We ran r²SCAN with HSE06 band edges on the point defect Mg$_\text{Sc}$ in orthorhombic W$_{3}$Sc$_{2}$O$_{12}$ and found that its number of unpaired electrons in the +1 charge state is 0.00, its number of unpaired electrons in the 0 charge state is 1 and its number of unpaired electrons in the -1 charge state is 0.00. When the point defect K$_\text{Ba}$ in InBa$_{3}$Se$_{4}$Br (#140) (Wyckoff site 8h, x = 0.15, y = 0.65, z = 0) is calculated with r²SCAN+rVV10 with HSE06 band edges (remark: further charges may be stable), the number of unpaired electrons in the +1 charge state is 0.00, the number of unpaired electrons in the 0 charge state is 1 and the number of unpaired electrons in the -1 charge state is 0.00. When the point defect Tl$_\text{Cu}$ in thallium copper thorium selenide (TlCuThSe$_{3}$) (#63) is calculated with r²SCAN+rVV10 with HSE06 band edges (remark: further charges may be stable), the number of unpaired electrons in the +2 charge state is 0.00, the number of unpaired electrons in the 0 charge state is 0.00 and the number of unpaired electrons in the -3 charge state is 1. When V on Mg's site in CuMgVO4 (Cmcm) is calculated with r²SCAN with HSE06 band edges (remark: further charges may be stable), the number of unpaired electrons in the +2 charge state is 1, the number of unpaired electrons in the +1 charge state is 2 and the number of unpaired electrons in the 0 charge state is 3. When the point defect Sc$_\text{i}$ in scandium tungsten oxide (Sc$_{6}$WO$_{12}$) (#148) is calculated with r²SCAN with HSE06 band edges (remark: further charges may be stable), the number of unpaired electrons in the +3 charge state is 0.00, the number of unpaired electrons in the +2 charge state is 1 and the number of unpaired electrons in the +1 charge state is 0.00. We ran r²SCAN with HSE06 band edges on F on O's site in pyrochlore Y2Ge2O7 (Fd-3m) (site 48f at 0.42 0.12 0.12) (remark: further charges may be stable) and found that its number of unpaired electrons in the +1 charge state is 0.00 and its number of unpaired electrons in the 0 charge state is 1. When N on O's site in C16H13ClO2S (P-1) (site 2i at 0.16 0.33 0.49) is calculated with r²SCAN+rVV10 with HSE06 band edges (remark: further charges may be stable), the number of unpaired electrons in the 0 charge state is 1 and the number of unpaired electrons in the -1 charge state is 0.00. When the point defect Te$_\text{i}$ in ordered Cd$_{0.5}$Zn$_{0.5}$Te (#8) is calculated with r²SCAN+rVV10 with HSE06 band edges, the number of unpaired electrons in the +1 charge state is 1 and the number of unpaired electrons in the 0 charge state is 0.00. We ran r²SCAN with HSE06 band edges on the point defect Vac$_\text{O}$ in zirconium titanium oxide (Zr$_{5}$Ti$_{7}$O$_{24}$) (#7) (2a position with (x, y, z) = (0.06, 0.34, 0.33)) (remark: further charges may be stable) and found that its number of unpaired electrons in the +2 charge state is 0.00, its number of unpaired electrons in the +1 charge state is 1 and its number of unpaired electrons in the 0 charge state is 0.00. We ran r²SCAN with HSE06 band edges on the point defect Ca$_\text{Ag}$ in AgNO$_{3}$ (#161) (remark: further charges may be stable) and found that its number of unpaired electrons in the +1 charge state is 0.00 and its number of unpaired electrons in the 0 charge state is 1. When the point defect Cu$_\text{i}$ in rock-salt KH is calculated with r²SCAN with HSE06 band edges, the number of unpaired electrons in the +3 charge state is 0.00, the number of unpaired electrons in the +2 charge state is 1, the number of unpaired electrons in the +1 charge state is 0.00 and the number of unpaired electrons in the -1 charge state is 0.00. We ran r²SCAN with HSE06 band edges on the point defect Vac$_\text{Se}$ in wurtz-stannite MgCu$_{2}$SiSe$_{4}$ (2a position with (x, y, z) = (0, 0.35, 0.89)) (remark: further charges may be stable) and found that its number of unpaired electrons in the +1 charge state is 1 and its number of unpaired electrons in the 0 charge state is 0.00. We ran r²SCAN with HSE06 band edges on the point defect Mg$_\text{Ga}$ in Ga$_{2}$SrGe$_{2}$O$_{8}$ (#14) (4e Wyckoff site, (x, y, z) = (0.43, 0.08, 0.73)) and found that its number of unpaired electrons in the +1 charge state is 2, its number of unpaired electrons in the 0 charge state is 1 and its number of unpaired electrons in the -1 charge state is 0.00. We ran r²SCAN+rVV10 with HSE06 band edges on the point defect Zn$_\text{Te}$ in wurtzite ZnTe (#186) and found that its number of unpaired electrons in the +2 charge state is 0.00, its number of unpaired electrons in the +1 charge state is 1, its number of unpaired electrons in the 0 charge state is 0.00, its number of unpaired electrons in the -1 charge state is 1 and its number of unpaired electrons in the -2 charge state is 0.00. When the point defect Vac$_\text{As}$ in ordered ZnSnAs$_{1.5}$P$_{0.5}$ (#5) (2a position with (x, y, z) = (0, 0.77, 0)) is calculated with r²SCAN+rVV10 with HSE06 band edges (remark: further charges may be stable), the number of unpaired electrons in the +1 charge state is 0.00, the number of unpaired electrons in the 0 charge state is 1 and the number of unpaired electrons in the -1 charge state is 0.00. We ran r²SCAN+rVV10 with HSE06 band edges on the point defect Mg$_\text{Ac}$ in cesium actinium zirconium selenide (Cs$_{2}$Ac$_{2}$ZrSe$_{6}$) (#12) and found that its number of unpaired electrons in the +3 charge state is 0.00, its number of unpaired electrons in the +1 charge state is 0.00, its number of unpaired electrons in the 0 charge state is 1 and its number of unpaired electrons in the -1 charge state is 0.00. When the point defect In$_\text{Sb}$ in InMg$_{2}$SbN$_{4}$ (#31) is calculated with r²SCAN with HSE06 band edges, the number of unpaired electrons in the +4 charge state is 0.00, the number of unpaired electrons in the +3 charge state is 1, the number of unpaired electrons in the +2 charge state is 0.00, the number of unpaired electrons in the 0 charge state is 2, the number of unpaired electrons in the -1 charge state is 1 and the number of unpaired electrons in the -2 charge state is 0.00. When the point defect Mg$_\text{i}$ in ordered Mg$_{0.5}$Zn$_{0.5}$S (#26) is calculated with r²SCAN with HSE06 band edges, the number of unpaired electrons in the +2 charge state is 0.00 and the number of unpaired electrons in the +1 charge state is 1. We ran r²SCAN with HSE06 band edges on the point defect O$_\text{i}$ in lutetium tantalum oxide (LuTaO$_{4}$) (#88) (remark: further charges may be stable) and found that its number of unpaired electrons in the +2 charge state is 0.00, its number of unpaired electrons in the +1 charge state is 1, its number of unpaired electrons in the 0 charge state is 0.00 and its number of unpaired electrons in the -2 charge state is 0.00. When the point defect Vac$_\text{Zn}$ in ordered ZnSe$_{0.5}$S$_{0.5}$ (#156) (1a position with (x, y, z) = (0, 0, 0)) is calculated with r²SCAN with HSE06 band edges, the number of unpaired electrons in the -1 charge state is 1 and the number of unpaired electrons in the -2 charge state is 0.00. We ran r²SCAN with HSE06 band edges on the point defect N$_\text{O}$ in Ti$_{3}$Bi$_{6}$TeO$_{18}$ (#1) (1a position with (x, y, z) = (0.39, 0.36, 0.41)) and found that its number of unpaired electrons in the +1 charge state is 2, its number of unpaired electrons in the 0 charge state is 1 and its number of unpaired electrons in the -1 charge state is 0.00. We ran r²SCAN+rVV10 with HSE06 band edges on S vacancy in Hf2TeS6 (C2/m) (site 4i at 0.49 0 0.74) and found that its number of unpaired electrons in the +2 charge state is 0.00, its number of unpaired electrons in the 0 charge state is 0.00, its number of unpaired electrons in the -1 charge state is 1 and its number of unpaired electrons in the -2 charge state is 0.00. We ran r²SCAN+rVV10 with HSE06 band edges on the point defect H$_\text{i}$ in Nb$_{2}$Cs$_{5}$S$_{4}$Cl$_{9}$ (#71) and found that its number of unpaired electrons in the +1 charge state is 0.00, its number of unpaired electrons in the 0 charge state is 1 and its number of unpaired electrons in the -1 charge state is 0.00. We ran r²SCAN with HSE06 band edges on the point defect Vac$_\text{S}$ in rubidium lithium hafnium sulfide (RbLiHfS$_{3}$) (#63) (frac. coords [0, 0.38, 0.54], Wyckoff symbol 8f) (remark: further charges may be stable) and found that its number of unpaired electrons in the +2 charge state is 0.00 and its number of unpaired electrons in the +1 charge state is 1. When the point defect Mg$_\text{La}$ in lanthanum tungsten oxide (La$_{6}$WO$_{12}$) (#148) is calculated with r²SCAN with HSE06 band edges, the number of unpaired electrons in the +2 charge state is 1, the number of unpaired electrons in the +1 charge state is 0.00 and the number of unpaired electrons in the -1 charge state is 0.00. When the point defect Se$_\text{i}$ in cadmium zinc selenide (Cd$_{2}$ZnSe$_{3}$) (#44) is calculated with r²SCAN+rVV10 with HSE06 band edges, the number of unpaired electrons in the +2 charge state is 0.00, the number of unpaired electrons in the +1 charge state is 1 and the number of unpaired electrons in the 0 charge state is 0.00. We ran r²SCAN with HSE06 band edges on the point defect C$_\text{N}$ in Mg$_{3}$SrSiN$_{4}$ (#88) (frac. coords [0.05, 0.08, 0.2], Wyckoff symbol 16f) and found that its number of unpaired electrons in the +1 charge state is 2, its number of unpaired electrons in the 0 charge state is 1 and its number of unpaired electrons in the -1 charge state is 0.00. We ran r²SCAN with HSE06 band edges on the point defect O$_\text{i}$ in kieserite (MgSO$_{4}$·H$_{2}$O) and found that its number of unpaired electrons in the +2 charge state is 2, its number of unpaired electrons in the +1 charge state is 1, its number of unpaired electrons in the 0 charge state is 0.00, its number of unpaired electrons in the -1 charge state is 1 and its number of unpaired electrons in the -2 charge state is 0.00. When the point defect Mg$_\text{Y}$ in YAM (Al$_{2}$Y$_{4}$O$_{9}$) (4e Wyckoff site, (x, y, z) = (0.34, 0.13, 0.94)) is calculated with r²SCAN with HSE06 band edges (remark: further charges may be stable), the number of unpaired electrons in the +2 charge state is 1, the number of unpaired electrons in the 0 charge state is 1 and the number of unpaired electrons in the -1 charge state is 0.00. When the point defect Vac$_\text{Mg}$ in forsterite (Mg$_{2}$SiO$_{4}$) (#62) (4a position with (x, y, z) = (0, 0, 0)) is calculated with r²SCAN with HSE06 band edges (remark: further charges may be stable), the number of unpaired electrons in the 0 charge state is 2, the number of unpaired electrons in the -1 charge state is 1 and the number of unpaired electrons in the -2 charge state is 0.00. When the point defect C$_\text{N}$ in magnesium tin nitride (MgSnN$_{2}$) (#33) (4a position with (x, y, z) = (0.08, 0.62, 0.38)) is calculated with r²SCAN with HSE06 band edges, the number of unpaired electrons in the +3 charge state is 0.00, the number of unpaired electrons in the +1 charge state is 2, the number of unpaired electrons in the 0 charge state is 1 and the number of unpaired electrons in the -1 charge state is 0.00. We ran r²SCAN with HSE06 band edges on the point defect Vac$_\text{O}$ in calcium tin oxide (Ca$_{2}$SnO$_{4}$) (#74) (Wyckoff site 8h, x = 0, y = 0.04, z = 0.25) (remark: further charges may be stable) and found that its number of unpaired electrons in the +2 charge state is 0.00, its number of unpaired electrons in the +1 charge state is 1 and its number of unpaired electrons in the 0 charge state is 0.00.